DFT results

Ba2GaNbO6 (Fm-3m, cubic), Dy_Ba
functional: r²SCAN with HSE06 band edges
remark: further charges may be stable
number of unpaired spins in the +1 charge state (4f electrons not counted): 0.00
number of unpaired spins in the 0 charge state (4f electrons not counted): 1

TbBi2O4Br (P4/mmm), Fe on Tb's site
functional: r²SCAN with HSE06 band edges
number of unpaired spins in the +1 charge state (4f electrons not counted): 4
number of unpaired spins in the 0 charge state (4f electrons not counted): 5
number of unpaired spins in the -1 charge state (4f electrons not counted): 4

trigonal magnesium antimonide, Tm_Mg, site 1a at 0 0 0
functional: r²SCAN+rVV10 with HSE06 band edges
number of unpaired spins in the +1 charge state (4f electrons not counted): 0.00
number of unpaired spins in the 0 charge state (4f electrons not counted): 1